Computed values

| crystal | space group | functional | remark | magnetic moment per formula unit [μB] |
|---|---|---|---|---|
| Eu3RhB4 (europium rhodium boride) | Immm | PBE+U | another spin order may be lower | 21.59 |
| intermetallic Ti4FeIr2Co | R-3m | PBE | another spin order may be lower | 2.27 |
| ZnCrAs2O7 | P21/c | r2SCAN+U | - | 0.00 |
| intermetallic Y8CuAg2 | C2/m | r2SCAN | - | 0.66 |
| intermetallic CaYNi2Ga2 | P4mm | r2SCAN | - | 0.00 |
| Lu5Fe2B2C5 | Cmmm | PBE | - | 0.00 |
| Mg2V5B12 (magnesium vanadium boride) | R-3m | PBEsol | - | 0.00 |
| NaGa2PTe2 | Amm2 | HSEsol | - | 0.00 |
| intermetallic Ru2Co3 | C2/m | PBEsol | another spin order may be lower | 1.36 |
| KCoTiO4 | I-4 | r2SCAN+U | - | 0.00 |
| AsCl5 | Cmm2 | r2SCAN+D4 | - | 0.00 |
| MgHg8Zn3S12 (magnesium mercury zinc sulfide) | Fmm2 | r2SCAN | - | 0.00 |
| intermetallic Y6Pt2Al | Immm | r2SCAN | - | 0.00 |
| SrRh2O6 (strontium rhodium oxide) | P-31m | PBEsol | other calculations of this phase find no net moment | 1.14 |
| Mn2ZnAs2 (manganese zinc arsenide) | P-3m1 | PBE | in its own antiferromagnetic order | 0.00 |
| KNaLi12S7 (potassium sodium lithium sulfide) | I4mm | r2SCAN+rVV10 | - | 0.00 |
| Sc2B2Bi | P-6m2 | r2SCAN | - | 0.00 |
| EuGa2 | P6/mmm | r2SCAN | - | 0.00 |
| Cd2Sn2AsP3 | C2 | HSE06 | - | 0.00 |
| intermetallic V2Fe3Sn3 | Pmmm | PBEsol | another spin order may be lower | 6.28 |
| Ti2FeCoO6 (titanium iron cobalt oxide) | R3 | rSCAN | other calculations of this phase find no net moment | 7.0 |
| URu2Si2 (uranium ruthenium silicide) | I4/mmm | r2SCAN | - | 2.33 |
| intermetallic LiMgNiIn | F-43m | r2SCAN | - | 0.00 |
| nordenskiöldine (CaSn(BO3)2) | - | r2SCAN | - | 0.00 |